{"formula": "ThRu2SiC", "sg": "No. 63", "xc": "r2SCAN", "Fermi-level density of states [per eV per atom]": 0.37}
{"formula": "Ti6Rh5Cu", "sg": "Immm", "xc": "r2SCAN", "electric field gradient Vzz at Cu [×10²¹ V/m²]": 2.99, "asymmetry parameter η of the Cu EFG tensor": 0.03, "size of the Cu NMR quadrupolar coupling CQ [MHz]": 15.9, "highest nuclear quadrupole resonance frequency of copper [MHz]": 7.95}
{"formula": "GaAs(110) (F-43m)/ZnSnP2(110) (I-42d)", "experiment": "the interface of GaAs with ZnSnP2: valence band offset = 0.13 eV (in size, staggered gaps), conduction band offset = 0.03 eV (in size, staggered gaps)", "xc": "r2SCAN+rVV10 with HSE06 band edges", "remark": "not checked against measurements", "valence-band edge of the film above that of the substrate [eV]": 0.38, "conduction-band edge of the film above that of the substrate [eV]": -0.03}
{"formula": "InCrS3", "sg": "No. 36", "xc": "r2SCAN+rVV10", "Pugh ratio (K/G)": 2.06, "longitudinal speed of sound [km s⁻¹]": 4.29, "transverse sound velocity [km s⁻¹]": 2.33, "average sound speed v_avg [km s⁻¹]": 2.60, "Debye temperature (ΘD) [K]": 283, "glass limit of κ_lat [W/(m K)]": 0.66}
{"formula": "Sb2AsTe", "sg": "No. 166", "xc": "r2SCAN+rVV10", "bare Drude plasma energy [eV]": 9.50, "−Re(ε)/Im(ε) at a wavelength of 633 nm": 2.9, "solar absorptance αs (opaque) [%]": 9, "daylight transmittance of a 10 nm film [%]": 18, "average interband contribution to Im(ε) in the 800–2500 nm range": 59}
{"formula": "Rb2SnCl6(100) (Fm-3m) with a Ba2ZnBi2(010) (Ibam) overlayer", "xc": "r2SCAN+rVV10", "interfacial work of separation [J/m2]": 0.306, "minimum distance across the interface d_min [Å]": 3.40, "interfacial dipole [eV]": -0.126}
{"formula": "K2Ta2O3F6", "sg": "No. 62", "xc": "r2SCAN", "energy offset between the first and second valence bands [eV]": 0.00}
{"formula": "YFeNi", "sg": "No. 74", "xc": "r2SCAN", "bare Drude plasma energy [eV]": 3.59, "smallest principal Drude plasma energy ħω_p [eV]": 3.46, "lowest bulk plasmon energy [eV]": 13.75, "−Re(ε)/Im(ε) at a wavelength of 633 nm": 0.20, "solar absorptance αs (opaque) [%]": 40, "daylight transmittance of a 10 nm film [%]": 23}
{"formula": "LaY2TaO7", "sg": "No. 63", "xc": "r2SCAN", "electron effective mass along c [m_0]": 0.84, "electron effective mass along [010] [m_0]": 2.3, "electron mass parallel to the a-axis [m_0]": 4.2}
{"formula": "Pb2SbTaO6", "sg": "No. 148", "case": "under an applied pressure of 6 GPa", "xc": "rev-vdW-DF2", "volume [Å³ per atom]": 14.4}
{"formula": "ferroelectric orthorhombic hafnium oxide", "case": "Ti_Hf–Y_Hf complex", "xc": "r2SCAN", "remark": "the host may rearrange around Ti_Hf–Y_Hf(+1)", "(+/0) charge transition level above the VBM [eV]": -0.05}
{"formula": "silicon pyrophosphate (SiP2O7)", "sg": "No. 176", "xc": "r2SCAN with spin–orbit coupling", "SOC-induced valence-band spin splitting [meV]": 0.00, "valence-band spin-splitting coefficient α [eV Å]": 0.00, "CB spin splitting [meV]": 0.00, "coefficient α of the linear-in-k spin splitting in the conduction band [eV Å]": 0.00}